Simulation summary

formula & space group & method & result \\
\hline
Cr5 O10 Rb3 & Cm, monoclinic & r2SCAN+rVV10 & cell volume (36 atoms) 485.3 Å³; volume per atom 13.48 Å³ \\
Ga2 P1 Sb1 & P-4m2, tetragonal & r²SCAN & cell volume (4 atoms) 97.24 Å³ \\
Cd1 O6 Sn2 Sr1 & R3, rhombohedral & r²SCAN & cell volume (hexagonal axes, 30 atoms) 417.2 Å³ \\
Mg6 O8 Sn1 & Fm-3m, cubic & MACE-MPA-0 (machine-learned potential) & cell volume 651.8 Å³; number of atoms in the cell 60; volume per atom 10.86 Å³ \\
tetranickel nitride & P-43m, cubic & PBEsol & cell volume 51.55 Å³; number of formula units Z 1 \\
K4 O1 Sb2 Sr2 & I4/mmm, tetragonal & r2SCAN+rVV10 & cell volume (18 atoms) 538.0 Å³ \\
Ca1 Cu2 Ga4 Y1 & Amm2, orthorhombic & PBEsol & cell volume (Z = 2) 276.9 Å³ \\
Mo1 W1 & Cmme, orthorhombic & EAM (force field) & cell volume 126.2 Å³; number of formula units Z 4 \\
Co1 Cu6 F12 & P-1, triclinic & r2SCAN+U & cell volume (19 atoms) 221.5 Å³ \\
CaSnF6 & Cmcm & r²SCAN & cell volume (Z = 4) 655.4 Å³ \\
Ge1 Mg8 Si3 & Pm-3m, cubic & r²SCAN & cell volume 254.4 Å³; number of formula units Z 1 \\
B1 Pd3 Zn1 & Cc, monoclinic & r²SCAN & cell volume (Z = 4) 269.8 Å³ \\